Compound & Symmetry & Theory & Result \\
\hline
CuTiSb & I4/mmm, tetragonal & DFT-r2SCAN & DOS(E$_{F}$) (with SOC) 0.51 per eV per atom \\
AlAu$_{2}$ & Pnma, orthorhombic & DFT-r2SCAN & DOS(E$_{F}$) (with SOC) 0.20 per eV per atom \\
Sn$_{2}$NpTl$_{3}$Te$_{6}$ & C2/m, monoclinic & r²SCAN+rVV10 & DOS(E$_{F}$) (with SOC) 0.57 per eV per atom \\
Pt$_{2}$NiTi & I4/mmm, tetragonal & DFT-r2SCAN & DOS(E$_{F}$) (with SOC) 0.56 per eV per atom; cohesion energy calculated with SO coupling 5.67 eV per atom \\
Pt$_{12}$Mg$_{3}$Ge & P4/mmm, tetragonal & DFT-r2SCAN & DOS(E$_{F}$) (with SOC) 0.86 per eV per atom \\
Sc6Ge2BiSe3 & C2/m & DFT-r2SCAN & DOS(E$_{F}$) (with SOC) 0.24 per eV per atom \\
Pd2SbO6 & P42/mnm & DFT-r2SCAN & DOS(E$_{F}$) (with SOC) 0.21 per eV per atom \\
ZnIr$_{2}$Sc & P4/mmm, tetragonal & DFT-r2SCAN & DOS(E$_{F}$) (with SOC) 0.31 per eV per atom; cohesion energy calculated with SO coupling 5.23 eV per atom \\
AuCo$_{2}$Zr$_{5}$ & I4/mcm, tetragonal & DFT-r2SCAN & DOS(E$_{F}$) (with SOC) 0.72 per eV per atom \\
Ir$_{8}$Y$_{3}$Ca & R3m, rhombohedral & DFT-r2SCAN & DOS(E$_{F}$) (with SOC) 0.75 per eV per atom; cohesion energy calculated with SO coupling 6.26 eV per atom \\
Ta$_{4}$BC & P2/m, monoclinic & DFT-r2SCAN & DOS(E$_{F}$) (with SOC) 0.54 per eV per atom; cohesion energy calculated with SO coupling 7.89 eV per atom \\
Ir$_{9}$NiTi$_{2}$ & P4/mmm, tetragonal & DFT-r2SCAN & DOS(E$_{F}$) (with SOC) 0.86 per eV per atom; cohesion energy calculated with SO coupling 6.44 eV per atom \\
Sn$_{3}$ZnSr$_{2}$ & Pmm2, orthorhombic & DFT-r2SCAN & DOS(E$_{F}$) (with SOC) 0.39 per eV per atom \\
Zn$_{2}$AuBaGe & I4mm, tetragonal & DFT-r2SCAN & DOS(E$_{F}$) (with SOC) 0.33 per eV per atom \\
Cu$_{4}$PtCa & P$\bar{6}$m2, hexagonal & DFT-r2SCAN & DOS(E$_{F}$) (with SOC) 0.29 per eV per atom; cohesion energy calculated with SO coupling 4.11 eV per atom \\
NpCe$_{2}$La$_{3}$N$_{6}$ & C2/m, monoclinic & DFT-r2SCAN & DOS(E$_{F}$) (with SOC) 0.49 per eV per atom \\
Al$_{3}$AuTa$_{2}$ & P6$_{3}$/mmc, hexagonal & DFT-r2SCAN & DOS(E$_{F}$) (with SOC) 0.20 per eV per atom \\
DyPt2Si & Pnma & DFT-r2SCAN & DOS(E$_{F}$) (with SOC) 0.36 per eV per atom \\
Y2Pd5Pt & Pbam & DFT-r2SCAN & DOS(E$_{F}$) (with SOC) 0.50 per eV per atom \\
Y$_{6}$P$_{2}$Te$_{3}$Se & C2/m, monoclinic & r²SCAN+rVV10 & DOS(E$_{F}$) (with SOC) 0.32 per eV per atom \\
Au$_{2}$CaBa & P4/mmm, tetragonal & DFT-r2SCAN & DOS(E$_{F}$) (with SOC) 0.64 per eV per atom \\
Ir$_{5}$W$_{4}$Ta & P4/mmm, tetragonal & DFT-r2SCAN & DOS(E$_{F}$) (with SOC) 0.48 per eV per atom; cohesion energy calculated with SO coupling 7.34 eV per atom \\
Al$_{3}$PtU$_{2}$ & P6$_{3}$/mmc, hexagonal & DFT-r2SCAN & DOS(E$_{F}$) (with SOC) 1.13 per eV per atom \\
CdHgTeS & R3m, rhombohedral & r²SCAN+rVV10 & DOS(E$_{F}$) (with SOC) 0.00 per eV per atom \\
AlB2-type uranium disilicide & - & DFT-r2SCAN & DOS(E$_{F}$) (with SOC) 0.69 per eV per atom \\
Ca2InBi3 & C2/c & r²SCAN+rVV10 & DOS(E$_{F}$) (with SOC) 0.45 per eV per atom \\
HfTi3Ta & P-1 & DFT-r2SCAN & DOS(E$_{F}$) (with SOC) 1.00 per eV per atom; cohesion energy calculated with SO coupling 5.42 eV per atom \\
Hf2TiPd2Al5 & P4/mbm & DFT-r2SCAN & DOS(E$_{F}$) (with SOC) 0.45 per eV per atom \\
Sc3Fe2Sn4 & C2/m & DFT-r2SCAN & DOS(E$_{F}$) (with SOC) 0.45 per eV per atom \\
SbHBrCl$_{6}$ & P1, triclinic & r²SCAN+rVV10 & DOS(E$_{F}$) (with SOC) 0.23 per eV per atom \\
Nb3V3Sb2 & Pmm2 & DFT-r2SCAN & DOS(E$_{F}$) (with SOC) 0.37 per eV per atom \\
Sn$_{6}$Rh$_{3}$Ca & Cmcm, orthorhombic & DFT-r2SCAN & DOS(E$_{F}$) (with SOC) 0.33 per eV per atom \\